| Formula | Space group | Method | ⟨q_Bader⟩(Y) [e] | ⟨q_Bader⟩(Bi) [e] | ⟨q_Bader⟩(Se) [e] |
|---|---|---|---|---|---|
| Y3BiSe2 | P-3m1 | r2SCAN+rVV10 | 1.68 | -1.71 | -1.67 |